First-principles data

sodium strontium palladium oxide Na3Sr2PdO6 (C2/m)
functional: HSE06 hybrid DFT
magnitude of the largest Pd magnetic moment within atomic spheres: 0.40 μB
magnitude of the largest O magnetic moment within atomic spheres: 0.16 μB

PbFe3(P2O7)2 (P2_1/c)
functional: HSE06 hybrid DFT
magnitude of the largest Fe magnetic moment within atomic spheres: 3.51 μB

titanium oxide Ti10O13 (C2/m)
functional: HSE06 hybrid DFT
magnitude of the largest Ti magnetic moment within atomic spheres: 0.83 μB

calcium silver chromium fluoride CaAg2CrF8 (P2/m)
functional: HSE06 hybrid DFT
magnitude of the largest Cr magnetic moment within atomic spheres: 2.42 μB
magnitude of the largest Ag magnetic moment within atomic spheres: 0.33 μB
magnitude of the largest F magnetic moment within atomic spheres: 0.11 μB